DFT results

With r²SCAN, we obtain for tetragonal Ca2Ir3AuGa4 in P-4m2 a DOS at EF with SOC of 0.38 per eV per atom.
With r2SCAN+rVV10 with HSE06 band edges, we obtain for the As vacancy (V_As) in monoclinic CsCdAsSe3 in P21/c (remark: further charges may be stable) a no-phonon line energy for electron trapping by the defect in charge state +1 of 1.53 eV, a reorganisation energy λ for electron capture by a centre of charge +1 of 0.81 eV, an Eem (radiative e⁻ capture, initial charge +1) of 0.72 eV and a luminescence band width at room temperature for capture of an electron by the defect with charge +1 of 0.49 eV.
With r2SCAN with HSE06 band edges, we obtain for a N-for-S substitution (N_S) in monoclinic AuGaS2 in Cc (4a site, fractional coordinates 0.26, 0.17, 0.77, growth limit where the defect forms most readily) (remark: further charges may be stable) a formation energy at the VBM for charge state 0 of 3.18 eV and a formation energy at the VBM for charge state -1 of 3.60 eV.
Calculations on rhombohedral Sr3BiRhO6 in R-3c with r²SCAN yield an optical dielectric constant of 5.29, a lattice contribution to the static dielectric constant of 14.8, a refractive index n of 2.30, a birefringence magnitude of 0.427, a reflectance in the transparent region below the gap of 0.155 and a clamped-ion polarisability of 22.6 Å³ per formula unit.
Calculations on a Ga-for-Al substitution complexed with a Zn-for-Al substitution (Ga_Al–Zn_Al) in wurtzite aluminum nitride in P63mc with PBE0 yield a (+/0) charge transition level above the VBM of 0.51 eV and a (0/−) charge transition level above the VBM of 1.28 eV.
With r²SCAN, we obtain for orthorhombic Au2Al in Cmc21 an average Bader volume of Au of 21.9 Å^3 and an average Bader volume of Al of 6.5 Å^3.
Calculations on hexagonal Pd6AuSb in P-6m2 with r²SCAN yield a R(450 nm) of 54 %, a R(550 nm) of 58 %, a R(633 nm) of 60 % and a R(650 nm) of 61 %.
With r²SCAN, we obtain for cubic Ti3InN in Pm-3m (+1.2% isotropic strain within the (111) plane) a volume per atom of 15 Å3/atom.
With r2SCAN+rVV10, we obtain for monoclinic diphosphorus pentasulfide in C2/c a m* of holes at 10° from the normal to (100) of 1.1 m0, a m*h,b of 2.2 m0 and a mh at 10° to [001] of 4.7 m0.
Calculations on orthorhombic CuScSnSe3 in Pnma with r²SCAN yield a Sc quadrupolar coupling constant CQ (absolute value) of 3.14 MHz, a maximum scandium nuclear quadrupole resonance (NQR) frequency of 0.614 MHz, an EFG Vzz (Sn) of 12.3 ×10²¹ V/m² and a Sn quadrupolar asymmetry parameter ηQ of 0.90.
Calculations on orthorhombic antimony in Cmce with r2SCAN+rVV10 yield a Sb 5s orbital occupancy per atom of 1.8, a Sb 5s-band center vs. EF (occupied states) of -9.11 eV, a Sb 5p orbital occupancy per atom of 3.2 and a Sb 5p-band center vs. EF (occupied states) of -2.98 eV.
With r²SCAN, we obtain for LaZn2Al in Amm2 a Re(ε) at 633 nm of -1.5 and an ε2 at 633 nm of 35.